At the HSE06 hybrid DFT level, As1 Ga3 N2 (space group No. 36) shows a conventional cell volume (Z = 4) of 345.0 Å³ and a volume per atom of 14.37 Å³. According to DFT (PBE), Mo1 Ta1 (space group No. 221) has a conventional cell volume (Z = 1) of 33.69 Å³ and a volume per atom of 16.85 Å³. According to DFT (PBEsol), B1 Br2 Cd2 O3 Rb1 (space group No. 155) has a conventional cell volume (hexagonal axes) of 722.9 Å³ and a number of atoms in the cell of 27. According to r2SCAN meta-GGA, Ba2 Cd1 Hf1 O5 (space group No. 62) has a conventional cell volume (Z = 4) of 602.6 Å³. According to r2SCAN meta-GGA, antifluorite K2PtCl6 has a conventional cell volume of 941.0 Å³ and a number of atoms in the cell of 36. At the r2SCAN meta-GGA level, Ce1 Na2 O3 (space group No. 15) shows a conventional cell volume (Z = 8) of 683.0 Å³ and a volume per atom of 14.23 Å³. According to r2SCAN meta-GGA, Ca3 Mg1 N4 Rh4 (space group No. 121) has a conventional cell volume of 365.9 Å³, a number of atoms in the cell of 24 and a volume per atom of 15.24 Å³. According to GAM, LaYMg4Cd2 (space group P4/mmm) has a conventional cell volume of 199.8 Å³ and a number of atoms in the cell of 8. At the r2SCAN meta-GGA level, C3 Ta1 V2 (space group No. 129) shows a conventional cell volume (12 atoms) of 117.5 Å³ and a volume per atom of 9.790 Å³. At the DFT (PBEsol) level, Rb2LiCdF6 (space group Fm-3m) shows a conventional cell volume of 592.5 Å³, a number of formula units Z of 4 and a volume per atom of 14.81 Å³. At the r2SCAN+rVV10 level, In4 S1 Se3 (space group No. 31) shows a conventional cell volume of 511.5 Å³ and a number of formula units Z of 2. At the r2SCAN meta-GGA level, HgZnTe2 (space group Pmn21) shows a conventional cell volume (8 atoms) of 254.3 Å³. At the DFT (PBEsol) level, Cu3 Hf2 Rh1 (space group No. 99) shows a conventional cell volume (Z = 1) of 90.38 Å³. According to rVV10, HfSi3C2Ge2 (space group P3m1) has a conventional cell volume of 124.3 Å³, a number of formula units Z of 1 and a volume per atom of 15.54 Å³. According to MS2, Li2 S4 Sc1 Y1 (space group No. 12) has a conventional cell volume (Z = 2) of 304.2 Å³. At the SevenNet-l3i5 (machine-learned potential) level, GdGa2Sb (space group P4/mmm) shows a conventional cell volume of 91.89 Å³ and a number of formula units Z of 1.